Zr3NbNi2N in Fd-3m, element: Nb
functional: a learned potential, harmonic, at constant volume, without any electrons' part, on a structure that the potential relaxed and DFT didn't
harmonic heat capacity at 298 K by a learned potential: 156.1 J/(mol K)

CoPdNi2 in R3m
functional: PBEsol+DMFT
γ: 74.00 mJ/(mol K²)

Nb2Fe3Co in P63/mmc, under an applied pressure of 4 GPa
functional: PBEsol+DMFT
γ: 29.436 mJ/(mol K²)

YRu in Pm-3m
functional: DFT (r2SCAN)
energy above hull (E_hull): 37 meV atom⁻¹
cohesive energy Ec: 5.50 eV/atom
total DOS at the Fermi energy: 0.60 per eV per atom
bare electronic specific heat coefficient γ: 2.84 mJ/(mol K²)
ρ: 8.09 g/cm^3